First-principles data

formula & symmetry & system & functional & mean tensile surface stress (τ$_{11}$ + τ$_{22}$)/2 [N/m] \\
\hline
(010)-oriented orthorhombic Ti$_{3}$GeN surface & Cmcm & Ge termination above 2 Ti & r²SCAN & 1.2 \\
(001)-oriented orthorhombic EuNiSi$_{2}$ surface & Cmcm & EuNiSi$_{2}$ termination above EuNiSi$_{2}$ & r²SCAN & 2.1 \\